tetragonal zinc gallium selenide (ZnGa2Se4) (space group P-42m), holes by r2SCAN + spin-orbit coupling -> Seebeck coefficient at 300 K (doping 1e+18 per cm³) 539 μV/K, Seebeck coefficient at 300 K (doping 1e+19 per cm³) 349 μV/K, Seebeck coefficient at 300 K (doping 1e+20 per cm³) 190 μV/K, Seebeck coefficient at 300 K (doping 1e+21 per cm³) 72 μV/K